Calculated properties

r2SCAN run on TaNbMo2 in Fm-3m finished: volume per atom = 16.6 A^3/atom
r2SCAN+rVV10 run on fcc Pb (100)/MAX-phase V2GaC (0001) interface finished: work of separation W_sep = 2.66 J/m2, shortest interfacial contact distance = 2.76 Å, junction contact potential = -1.05 eV
r2SCAN run on Mn2AsP in Pmma finished: net spin moment = 1.75 μB/atom
HSE06 run on Ni5CoSe8 in F-43m finished: computed bandgap = 0.00 eV
r2SCAN+rVV10 run on Zr3Zn in Pm-3m finished: E_f = -0.13 eV per atom
r2SCAN run on Zr2AlN MAX phase, (10-11) surface plane finished: electron work function = 3.86 eV
r2SCAN run on V12PtGe3 in Pmmm finished: N(EF) with SOC = 1.02 per eV per atom
r2SCAN run on ScAuIn in P6_3/mmc finished: DOS(EF) = 0.45 per eV per atom
HSE06+D3 run on HgCdTe2 in Pbam finished: net spin moment = 0.00 μB/atom
r2SCAN run on La2NHTe in I-4m2 finished: average frequency weighted by the La partial VDOS = 122 1/cm, average frequency weighted by the N partial VDOS = 376 1/cm, average frequency weighted by the H partial VDOS = 961 1/cm, average frequency weighted by the Te partial VDOS = 87 1/cm
r2SCAN+D3(BJ) run on PtCl3I in C2/m, (001) plane strained biaxially by +2.4% (remark: doubtful: this method may have relaxed the cell to another structure than the given one) finished: lowest optical-branch frequency at the BZ center (negative for an imaginary mode) = 53.06 1/cm
r2SCAN run on Hf2Zr4In3C3 in C2/c finished: centre of gravity of the occupied In 5p states with respect to the Fermi energy = -2.30 eV, number of electrons in occupied 2p states per C atom = 3.3, centre of gravity of the occupied C 2p states with respect to the Fermi energy = -3.33 eV